Simulation summary

r²SCAN gives Al2GaFe5 (I4/mmm) a modulus of rigidity of 76 GPa and an elastic modulus (E) of 195 GPa. r²SCAN gives Nb2ZrC2 (Immm) a modulus of rigidity of 135 GPa and an elastic modulus (E) of 332 GPa.